DFT results

With HSE06 hybrid DFT, we obtain for monoclinic SrBr₂·2H₂O [#15] a theoretical smallest direct band-gap energy E_g,dir of 5.49 eV, a theoretical E_g (with SOC) of 5.31 eV and a theoretical minimum vertical band gap in the presence of SOC of 5.33 eV. With GW (G₀W₀@r2SCAN), we obtain for tetragonal BiF₅ [#87] a theoretical smallest direct band-gap energy E_g,dir of 5.95 eV, a QP weight at the VBM of 0.72, a spectral weight of the quasiparticle peak at the CBM of 0.81, a theoretical E_g (with SOC) of 5.72 eV and a theoretical minimum vertical band gap in the presence of SOC of 5.97 eV. With HSE06 hybrid DFT, we obtain for CaPtTeO6 [P312] a theoretical smallest direct band-gap energy E_g,dir of 4.28 eV. Calculations on La2CeBr6 [C2/m] with r2SCAN+rVV10 yield a theoretical smallest direct band-gap energy E_g,dir of 0.37 eV. Calculations on InAl3As4 [I-42m] with HSE06 hybrid DFT yield a theoretical smallest direct band-gap energy E_g,dir of 2.16 eV and a theoretical E_g (with SOC) of 2.03 eV. Calculations on orthorhombic TiTe [#62] with HSE06 hybrid DFT yield a theoretical smallest direct band-gap energy E_g,dir of 0.18 eV. With HSE06 hybrid DFT, we obtain for Am4OBr6 [P63mc] a theoretical smallest direct band-gap energy E_g,dir of 1.84 eV. With HSE06 hybrid DFT, we obtain for monoclinic C₁₄H₈Cu₂N₆O [#15] a theoretical smallest direct band-gap energy E_g,dir of 1.96 eV and a theoretical E_g (with SOC) of 1.84 eV. Calculations on trigonal CeCuSbH [#156] with HSE06 hybrid DFT yield a theoretical smallest direct band-gap energy E_g,dir of 1.26 eV. Calculations on Sn2Se3S [R-3m] with HSE06 hybrid DFT yield a theoretical smallest direct band-gap energy E_g,dir of 1.14 eV, a theoretical E_g (with SOC) of 1.02 eV and a theoretical minimum vertical band gap in the presence of SOC of 1.02 eV. With HSE06 hybrid DFT, we obtain for trigonal Ba₃P₂S₈ [#164] a theoretical smallest direct band-gap energy E_g,dir of 3.11 eV, a mass density of 3.59 g/cm³ and an energy relative to competing phases of 10 meV per atom. With r2SCAN+U, we obtain for orthorhombic NaCuO₂ [#63] a theoretical smallest direct band-gap energy E_g,dir of 1.38 eV. Calculations on monoclinic Fr₂KCu₂Cl₆ [#12] with HSE06 hybrid DFT yield a theoretical smallest direct band-gap energy E_g,dir of 0.40 eV. Calculations on MgZn6Mn12O24 [P1] with HSE06 hybrid DFT yield a theoretical smallest direct band-gap energy E_g,dir of 2.44 eV. Calculations on trigonal CsBaYCl₆ [#163] with HSE06 hybrid DFT yield a theoretical smallest direct band-gap energy E_g,dir of 6.84 eV and a theoretical E_g (with SOC) of 6.83 eV. Calculations on Na2MoO4 [Fd-3m] with revPBE+D3 yield a theoretical smallest direct band-gap energy E_g,dir of 4.42 eV. When it is measured, the optical gap is 4.57 eV (absorption edge from [F(R)hv]^2 plot, UV-Vis diffuse reflectance). With r2SCAN meta-GGA, we obtain for orthorhombic Be₉Zn₃As₄Te₆ [#21] a theoretical smallest direct band-gap energy E_g,dir of 1.02 eV and a theoretical E_g (with SOC) of 0.84 eV. With GW (G₀W₀@r2SCAN), we obtain for orthorhombic BaMgTe₂O₇ [#40] a theoretical smallest direct band-gap energy E_g,dir of 4.57 eV, a QP weight at the VBM of 0.77, a spectral weight of the quasiparticle peak at the CBM of 0.81, a theoretical E_g (with SOC) of 4.55 eV and a theoretical minimum vertical band gap in the presence of SOC of 4.57 eV. Calculations on Ga4SnO7 [Pmn21] with GW (G₀W₀@r2SCAN) yield a theoretical smallest direct band-gap energy E_g,dir of 5.29 eV, a QP weight at the VBM of 0.78, a spectral weight of the quasiparticle peak at the CBM of 0.83, a theoretical E_g (with SOC) of 4.89 eV and a theoretical minimum vertical band gap in the presence of SOC of 5.28 eV. Calculations on BiInSn2S5 [Cmc21] with HSE06 hybrid DFT yield a theoretical smallest direct band-gap energy E_g,dir of 1.79 eV, a theoretical E_g (with SOC) of 1.29 eV and a theoretical minimum vertical band gap in the presence of SOC of 1.33 eV. With HSE06 hybrid DFT, we obtain for tetragonal CaSn₄Te₅ [#139] a theoretical smallest direct band-gap energy E_g,dir of 0.53 eV, a theoretical E_g (with SOC) of 0.32 eV and a theoretical minimum vertical band gap in the presence of SOC of 0.32 eV. Calculations on Mg3MnO4 [Cmmm] with HSE06 hybrid DFT yield a theoretical smallest direct band-gap energy E_g,dir of 3.88 eV. With HSE06 hybrid DFT, we obtain for orthorhombic Al₃BO₆ [#62] a theoretical smallest direct band-gap energy E_g,dir of 7.75 eV. Calculations on monoclinic Rb₂TmYSe₄ [#10] with HSE06 hybrid DFT (remark: 4f levels left out) yield a theoretical smallest direct band-gap energy E_g,dir of 2.75 eV. Calculations on triclinic Na₄MnO₄ [#2] with HSE06 hybrid DFT yield a theoretical smallest direct band-gap energy E_g,dir of 2.54 eV. Calculations on rhombohedral K₃AgU₃S₈ [#166] with r2SCAN+rVV10 yield a theoretical smallest direct band-gap energy E_g,dir of 0.67 eV and a theoretical E_g (with SOC) of 0.48 eV. Calculations on tetragonal NaCdPS₄ [#82] with HSE06 hybrid DFT yield a theoretical smallest direct band-gap energy E_g,dir of 4.36 eV and a theoretical E_g (with SOC) of 4.01 eV. With HSE06 hybrid DFT, we obtain for orthorhombic CsTcF₅ [#26] a theoretical smallest direct band-gap energy E_g,dir of 4.23 eV. With HSE06 hybrid DFT, we obtain for monoclinic Y₂CuFeO₆ [#14] a theoretical smallest direct band-gap energy E_g,dir of 1.87 eV. With HSE06 hybrid DFT, we obtain for BaCd2O3 [Cmcm] a theoretical smallest direct band-gap energy E_g,dir of 2.09 eV, a mass density of 6.66 g/cm³ and an energy relative to competing phases of 108 meV per atom. Calculations on orthorhombic ZnTlSb [#62] with HSE06 hybrid DFT yield a theoretical smallest direct band-gap energy E_g,dir of 0.55 eV, a theoretical E_g (with SOC) of 0.10 eV and a theoretical minimum vertical band gap in the presence of SOC of 0.39 eV. Calculations on Ba2InSbS5 [Cmc21] with HSE06 hybrid DFT yield a theoretical smallest direct band-gap energy E_g,dir of 2.48 eV, a theoretical E_g (with SOC) of 1.88 eV and a theoretical minimum vertical band gap in the presence of SOC of 2.44 eV.